Calculated properties

1. Mn3Pt [P63/mmc]: PBEsol conventional cell volume 91.98 Å³, number of atoms in the cell 8
2. cubic zirconium monocarbide: r²SCAN-L conventional cell volume (Z = 4) 104.6 Å³
3. hexagonal InSc3 [P6_3/mmc, No. 194]: HSE06 conventional cell volume (Z = 2) 187.7 Å³
4. Ga2AlPAs2 [I-4m2, No. 119]: PBEsol conventional cell volume (12 atoms) 262.1 Å³
5. Al4GaSb5 [Imm2, No. 44]: PET-MAD-S 1.6 (machine-learned potential) conventional cell volume 588.6 Å³, number of formula units Z 2
6. Bi2Ba3 [P-3m1, No. 164]: r2SCAN conventional cell volume 236.7 Å³, number of formula units Z 1, volume per atom 47.34 Å³
7. manganese diboride (MnB2) [Cmmm, No. 65]: OFR2 (remark: not the ground state) conventional cell volume 44.78 Å³, number of atoms in the cell 6
8. AlGa2Te3 [C2/m, No. 12]: r2SCAN conventional cell volume 782.2 Å³, number of atoms in the cell 24
9. Mo2K3O7Br [P6_3/mmc, No. 194]: r²SCAN+rVV10 conventional cell volume 506.5 Å³, number of formula units Z 2, volume per atom 19.48 Å³
10. RhTiSi [P2_1/m, No. 11]: r2SCAN conventional cell volume 257.4 Å³, number of formula units Z 6, volume per atom 14.30 Å³
11. Al3IrTi [P3m1, No. 156]: optB88-vdW conventional cell volume 85.71 Å³, number of atoms in the cell 5, volume per atom 17.14 Å³
12. GaInPd2 [P4/mmm, No. 123]: r2SCAN conventional cell volume 63.98 Å³, number of formula units Z 1
13. B2 YRh [Pm-3m]: SCAN conventional cell volume 39.55 Å³, number of formula units Z 1
14. Rh2NiSb3 [P6_3/mmc, No. 194]: r²SCAN+rVV10 conventional cell volume (12 atoms) 233.0 Å³
15. C11H9Cl2N3O [P-1, No. 2]: r²SCAN+rVV10 conventional cell volume (Z = 2) 564.7 Å³, volume per atom 10.86 Å³
16. 3C-gallium(III) phosphide: revTPSS conventional cell volume (Z = 4) 163.6 Å³
17. WTa2Si3C6 [P3m1, No. 156]: r2SCAN conventional cell volume (Z = 1) 144.0 Å³
18. Be2RbBO3F2 [R32, No. 155]: PBE conventional cell volume (hexagonal axes) 355.8 Å³, number of formula units Z 3
19. ReW2O9 [P-3m1]: PBEsol conventional cell volume (Z = 1) 160.8 Å³
20. NbW3Se3Te5 [Pm, No. 6]: PBE+D3(BJ) conventional cell volume (Z = 1) 275.9 Å³
21. zinc metaborate (ZnB2O4) [I-42d, No. 122]: r2SCAN conventional cell volume 766.1 Å³, number of formula units Z 12
22. strontium trisulfide (SrS3) [P-42_1m, No. 113]: PET-OMat-S (machine-learned potential) conventional cell volume (8 atoms) 182.9 Å³
23. W2Ta2O11 [R-3m, No. 166]: HSE06+D3 conventional cell volume (hexagonal axes, 45 atoms) 709.4 Å³, volume per atom 15.76 Å³
24. 9R-BaRuO3 [R-3m]: PBEsol conventional cell volume (hexagonal axes, Z = 9) 605.1 Å³